Calculated properties

Within r2SCAN+rVV10, P41212 SiO2(001) on P42/mnm MoO2(001) (remark: this method missed its lab check) is found to have a film-normal component of the film material's bulk static dielectric tensor of 3.85 and an ion-clamped dielectric constant of the film's bulk crystal perpendicular to the film plane of 2.24. Within r2SCAN+rVV10, cubic Ir(111) with a triclinic HfZrO$_4$(110) overlayer (remark: this method missed its lab check) is found to have a film-normal component of the film material's bulk static dielectric tensor of 20.2 and an ion-clamped dielectric constant of the film's bulk crystal perpendicular to the film plane of 4.84.